DFT results

ScPdAs (F4̄3m)
functional: PBEsol
lowest optical phonon at the zone centre (negative if imaginary): 182.6 cm⁻¹
mean linear thermal expansion coefficient at 300 K: 9.798 10⁻⁶/K
mean Grüneisen parameter at 300 K: 1.690
heat capacity at constant pressure at 300 K: 71.22 J/(mol K)
entropy at 298.15 K: 95.97 J/(mol K)
birefringence (extraordinary less ordinary index): 0.000

Y₂Pd₄ZnAl₃ (P4̄m2)
functional: r2SCAN
energy above hull: 54 meV/atom
cohesive energy: 4.52 eV/atom
states at Fermi level: 0.64 per eV per atom
unenhanced Sommerfeld coefficient: 15.0 mJ/(mol K²)
density: 6.79 g/cm³

Sr2Au4In2Ga (I4/mmm)
functional: r2SCAN
energy above hull: 127 meV/atom
cohesive energy: 3.31 eV/atom
states at Fermi level: 0.35 per eV per atom
unenhanced Sommerfeld coefficient: 7.29 mJ/(mol K²)
density: 9.64 g/cm³
formation energy with spin-orbit coupling: -0.535 eV/atom

glassy HfSiO₄
functional: r2SCAN+rVV10
remark: a learned potential made the glass
vibrational entropy at 300 K: 2.12 k_B per atom
zero-point energy: 85.8 meV/atom